First-principles data

We ran HSE06 + spin-orbit coupling on a Cd0.3125Mg0.6875S0.8125Se0.1875/Hg0.25Mg0.75S heterostructure (substrate: GaAs(001)) and found that its Ec(Hg0.25Mg0.75S) - Ec(Cd0.3125Mg0.6875S0.8125Se0.1875) is -0.387 eV, its Ev(Cd0.3125Mg0.6875S0.8125Se0.1875) - Ev(Hg0.25Mg0.75S) is 0.057 eV, its theoretical energy gap of Cd0.3125Mg0.6875S0.8125Se0.1875 is 3.210 eV and its theoretical energy gap of Hg0.25Mg0.75S is 2.880 eV. We ran r²SCAN + spin-orbit coupling on HfNi3 intermetallic [R-3m] (remark: The undoped crystal's own electrons and holes change the coefficient by 10 μV/K or more up to 10²¹ per cm³ at 300 K, up to 10²¹ at 600 K and up to 10²¹ at 900 K, and the second set's often at heavier doping and lower temperature too. Those values, of which some even have their sign reversed, hang on the overlap, and on giving electrons and holes the same relaxation time. HSE06 gives these bands no gap) and found that its 300 K thermoelectric power (TEP) without doping is -18 μV/K, its 600 K thermoelectric power (TEP) without doping is -14 μV/K and its 900 K thermoelectric power (TEP) without doping is -5 μV/K. When valence-band holes in wurtsalt ZrZnN2 [P3m1] is calculated with HSE06 + spin-orbit coupling, the Seebeck coefficient α for a doping density of 1e+18/cm³ at 600 K is 610 μV/K, the Seebeck coefficient α for a doping density of 1e+19/cm³ at 600 K is 413 μV/K, the Seebeck coefficient α for a doping density of 1e+20/cm³ at 600 K is 225 μV/K and the Seebeck coefficient α for a doping density of 1e+21/cm³ at 600 K is 100 μV/K. When Zr4C2NO [R-3m] is calculated with r²SCAN, the lattice parameter along the a axis is 3.286 Å, the c is 32.40 Å, the mass density is 6.889 g/cm³ and the ⟨dNN⟩ is 2.305 Å. We ran r²SCAN on Ca2Pd2Ag intermetallic [Immm] and found that its phonon cutoff frequency is 226 cm⁻¹, its centroid of the phonon DOS is 125 cm⁻¹, its Debye temp. (from avg. phonon frequency) is 239 K, its maximum phonon gap is 7 cm⁻¹, its zero-point energy correction is 23.2 meV per atom and its specific heat cv at 298 K is 0.301 J g⁻¹ K⁻¹. When MnV3(PO4)4 [Pm] is calculated with r²SCAN+U, the E_hull is 44 meV per atom and the mass density is 3.52 g/cm³. When La5CuZn4 intermetallic [P4/mmm] is calculated with r²SCAN, the CIELAB lightness is 83, the redness (a*) is -3, the CIE b* is -2 and the chroma in the CIE L*a*b* colour space is 4. When Cd(C2H6OS)2(SCN)2 [P-1] is calculated with r²SCAN+rVV10, the Vzz(N) is -3.51 ×10²¹ V/m², the EFG asymmetry parameter η at the N site is 0.25, the absolute value of the nuclear quadrupole coupling constant of nitrogen is 1.74 MHz, the N NQR frequency ν_NQR (highest line) is 1.41 MHz, the Vzz(Cd) is -6.73 ×10²¹ V/m² and the EFG asymmetry parameter η at the Cd site is 0.54. When CoNiIrGa intermetallic [F-43m] is calculated with r²SCAN, the mean atomic volume is 12.5 Å^3/atom. When BaLa2MnS5 (barium lanthanum manganese sulfide) [I4/mcm] (T = 300 K) is calculated with r²SCAN, the median phonon MFP for thermal transport is 15 nm, the median group speed of heat-conducting phonon modes is 2.3 km s⁻¹ and the κ-weighted median phonon relaxation time is 6.3 ps. We ran HSE06 on InAsTe [Pnma] and found that its theoretical smallest direct gap is 0.72 eV. When In2BP3 [I-4m2] (-3.6% equibiaxial strain in (001), other strain components zero) is calculated with AM05, the strain-induced change in total energy is 31.52 meV per atom and the ⟨σ∥⟩ (tension positive) is -7.440 GPa. We ran r²SCAN with HSE06 band edges on H_i in Ruddlesden-Popper Ti2Ca3O7 and found that its E(+/-) - E_VBM is 3.76 eV and its E_CBM - E(+/-) is 0.30 eV. We ran r²SCAN+U on CoFe3Sb2P6O24 [R3] and found that its m(Co) is -2.97 Bohr magnetons. When Bi11Te10Se4Cl6 [R-3m] is calculated with r²SCAN+rVV10, the total magnetic moment per atom is 0.00 Bohr magnetons per atom. When Fe2CuGe2 (iron copper germanide) [Pmma] is calculated with r²SCAN, the modulus of elasticity in shear is 73 GPa and the Young's modulus (Y) is 181 GPa.